Simulation summary

Within rVV10, trigonal TeAsI (space group P3m1, No. 156) is found to have a volume of the conventional unit cell of 98.65 Å³, a number of atoms in the cell of 3 and a volume per atom of 32.88 Å³.

Within r2SCAN+rVV10, trigonal Ti5Se6Te4 (space group P-3m1, No. 164) is found to have a unit cell volume of 363.7 Å³ and a number of formula units Z of 1.

Within PBE, monoclinic HfSnS4 (space group Pc, No. 7) is found to have a cell volume V of 255.7 Å³ and a number of formula units Z of 2.

TaNb3Ru2 (space group Amm2) was studied in r2SCAN, where its unit cell volume equals 198.3 Å³ and its number of formula units Z equals 2.